Within r²SCAN, N$_{3}$YZr$_{2}$ (space group Immm) is found to have a magnetic moment of 0.00 μB/formula unit.